DFT-r2SCAN gives LuOs2 (P63/mmc) a 450 nm reflectance of 56 %, a 550 nm reflectance of 61 %, a 633 nm reflectance of 63 % and a 650 nm reflectance of 63 %.

r²SCAN+rVV10 predicts that the (201) face of orthorhombic Ag2 Se1 Sn1 Te2 (No. 36) (remark: perhaps lowered by a distortion) has a surface formation energy of 0.37 J m-2.

r²SCAN+rVV10 predicts that cubic arsenic sesquisulfide (As4S6) (No. 227) has a magnetization M of 0.00 μB per atom.

DFT-r2SCAN predicts that rhombohedral Bi3 K3 O8 Sn1 (No. 166) has an E_hull of 103 meV per atom, a cohesion energy of 3.83 eV/atom, a density of 6.16 g/cm^3 and a DFT+SOC formation energy of -1.379 eV/atom.

DD-RSH-CAM predicts that an oxygen-site vacancy (v_O) in alpha-divanadium pentoxide (No. 59) (Wyckoff position 4e at (0.25, 0.1, 0.49)) (remark: further charges may be stable) has an average phonon energy for hole capture in charge state +1 of 103 meV.

DFT-r2SCAN gives orthorhombic platinum monogermanide a compliance coefficient S11 (0 K) of 7.32 1/TPa, a compliance coefficient S22 (0 K) of 7.67 1/TPa, a compliance coefficient S33 (0 K) of 6.94 1/TPa, a compliance coefficient S12 (0 K) of -3.17 1/TPa, a compliance coefficient S13 (0 K) of -2.30 1/TPa and a compliance coefficient S23 (0 K) of -2.30 1/TPa.

DFT-HSE06 gives zinc-blende aluminium nitride (at a pressure of 9 GPa) a computed electronic band gap of 4.62 eV. In the lab, AlN (zincblende, F-43m) at ambient pressure shows a band gap of 5.34 eV.

DFT-r2SCAN gives Li7NbN4 (P42/nmc) an E_hull of 19 meV per atom, a cohesion energy of 3.93 eV/atom and a density of 2.77 g/cm^3.

DFT-r2SCAN predicts that HfTi3O8 (P-1) has a 45 component of the elastic stiffness tensor in Voigt notation of -5.4 GPa, a 46 component of the elastic stiffness tensor in Voigt notation of -0.4 GPa and a 56 component of the elastic stiffness tensor in Voigt notation of 22.9 GPa.

DFT-r2SCAN predicts that wurtzite AlAs (P63mc) has a highest phonon frequency ω_max of 398 cm-1, a maximum ω_LO(Γ) of 398 cm-1, an average phonon frequency ⟨ω⟩ of 239 cm-1, a Debye temperature from the mean phonon frequency of 459 K, a maximum phonon gap of 111 cm-1 and a ZPVE of 44.5 meV per atom. When AlAs (F-43m) is measured, the zone-centre LO phonon is 402 cm⁻¹ (300 K). When AlAs (sphalerite, F-43m) is measured, the Debye temperature is 417 K.

DFT-r2SCAN gives Ruddlesden–Popper Na2Eu2Ti3O10 a B/G ratio of 1.96, a longitudinal speed of sound of 6.44 km/s, a transverse acoustic velocity of 3.55 km/s, a Debye sound velocity v_D of 3.96 km/s, a Debye temperature of 513 K and a minimum lattice contribution to the thermal conductivity of 1.4 W/m-K.

DSH predicts that Ga2Al3As3Sb2 (Imm2) (+1.5% biaxial strain in the (001) plane) has a computed lowest direct bandgap of 1.470 eV.